Calculated properties

monoclinic BaBiO3 (C2/m, #12) by r2SCAN meta-GGA (remark: has imaginary modes) → largest imaginary phonon frequency -16 cm⁻¹, maximum phonon frequency 572 cm⁻¹, highest LO phonon frequency at Γ 526 cm⁻¹
Bi2ZnS4 (C2/m, #12) by r2SCAN meta-GGA (remark: has imaginary modes) → largest imaginary phonon frequency -85 cm⁻¹, maximum phonon frequency 343 cm⁻¹, highest LO phonon frequency at Γ 343 cm⁻¹
WSiO5 (C2/c) by r2SCAN meta-GGA (remark: has imaginary modes) → largest imaginary phonon frequency -205 cm⁻¹, maximum phonon frequency 1153 cm⁻¹, highest LO phonon frequency at Γ 1150 cm⁻¹
Ag5F7 (P-1) by r2SCAN meta-GGA (remark: has imaginary modes) → largest imaginary phonon frequency -54 cm⁻¹